First-principles data

Within r2SCAN, Sc6Au5Zn (space group Cmmm) is found to have a theoretical band gap in the presence of spin-orbit coupling of 0.00 eV.

Within HSE06, LiAl5Sb4Te2 (space group C2) is found to have a theoretical minimum direct band gap of 1.92 eV and a theoretical band gap in the presence of spin-orbit coupling of 1.69 eV.